compound; space group; functional; frequency of the lowest Γ-point optical mode (negative values denote imaginary frequencies) [cm-1]; average κL at 300 K [W m-1 K-1]; lattice contribution to the thermal conductivity normal to the c axis at 300 K [W m-1 K-1]; mean κ_lat of the monoisotopic crystal at T = 300 K [W m-1 K-1]
In6AlSb7; #119; DFT (r2SCAN); 29.61; 10.67; 12.18; 10.73